Simulation summary

r²SCAN gives Hg3MgSe2Te2 (space group No. 35) (remark: doubtful: the gap is so narrow that the bands may be inverted) an electron effective mass m* of 0.03 m_e. HSE06 + SOC gives electron carriers in As2GeK2 (space group No. 72) a peak relaxation-time-normalized power factor at 300 K with S at least 100 μV K⁻¹ in absolute value of 11 ×10¹⁰ W/(m K² s).